Computed values

Crystal & Space group & Method & Occupation n_3d per Mn atom & Manganese 3d band centre (filled states only, Fermi level at zero) [eV] & Occupation n_6d per Pu atom & Occupation n_5f per Pu atom & Plutonium 5f band centre (filled states only, Fermi level at zero) [eV] & Occupation n_4p per Se atom \\
\hline
Li2MnPuSe4 & No. 10 & r²SCAN & 5.3 & -3.25 & 2.4 & 5.1 & -1.62 & 4.8 \\